Simulation summary

| Compound | Symmetry | Theory | Cell volume [Å³] | Number of atoms in the cell |
|---|---|---|---|---|
| SrCa₁₅Bi₃₂O₆₄ | C2/m | r2SCAN+rVV10 | 3806 | 224 |